Computed values

- (110)-oriented Zn2Ba surface [Imma], 10.5 Å thick film: HSE06 work function 2.7 eV
- (110)-oriented Ir4Sc5Mg surface [P4/mmm], 4.4 Å thick film: PBEsol work function 3.7 eV
- (10-11)-oriented SnCu2P2 surface [P-3m1], 11.8 Å thick film: r²SCAN+D3(BJ) work function 4.5 eV
- (010)-oriented Pd5Pt surface [C2/m], 4.1 Å thick film: HSE06 work function 4.6 eV
- (101)-oriented Fe5B3 surface [I4/mcm], top layer B, then Fe, B and Fe: r2SCAN work function 4.7 eV
- (100)-oriented MnW3B4 surface [Pmm2], top layer WMnB2, then W2B2: r2SCAN work function 4.4 eV
- (110)-oriented Zr4CN surface [Imma]: PBEsol work function 3.5 eV
- (103)-oriented Pd2TbSi2 surface [I4/mmm], top layer Pd, then Si: r2SCAN work function 4.1 eV